r²SCAN run on cubic InAgCu₂ [F4̄3m] finished: conventional cell volume (Z = 4) = 248.0 Å³
r²SCAN run on orthorhombic HgSe [Pmmn] finished: conventional cell volume (Z = 6) = 369.6 Å³
HSE run on monoclinic ScYAsTe [Cm] finished: conventional cell volume = 593.6 Å³, number of formula units Z = 6, volume per atom = 24.73 Å³
r²SCAN run on cubic In₂AgSc [Fm3̄m] finished: conventional cell volume = 338.7 Å³, number of formula units Z = 4
GGA-PBEsol run on orthorhombic PdAg₂O₂ [Immm] finished: conventional cell volume = 133.2 Å³, number of atoms in the cell = 10
r²SCAN run on rhombohedral LaCa₂N₂ [R3̄m] finished: conventional cell volume (hexagonal axes) = 334.4 Å³, number of atoms in the cell = 15
rev-vdW-DF2 run on rhombohedral GeBiInS₄ [R3m] finished: conventional cell volume (hexagonal axes, 21 atoms) = 486.2 Å³
r²SCAN run on orthorhombic Nb₇Ni₃O₂₀ [Amm2] finished: conventional cell volume (120 atoms) = 1362 Å³, volume per atom = 11.35 Å³
PBEsol+D3(BJ) run on Cd2Al2S2Se3 [P-3m1] finished: conventional cell volume (9 atoms) = 198.8 Å³
r²SCAN run on tetragonal Gd₄Si₂O₇Se₃ [I4₁/amd] finished: conventional cell volume = 2012 Å³, number of formula units Z = 8, volume per atom = 15.72 Å³
PET-OMAD-S (machine-learned potential) run on CuAu-type GaInP₂ finished: conventional cell volume = 90.69 Å³, number of formula units Z = 1
PET-OMat-S (machine-learned potential) run on tetragonal V₃MnP₂ [I4mm] finished: conventional cell volume (Z = 2) = 152.4 Å³, volume per atom = 12.70 Å³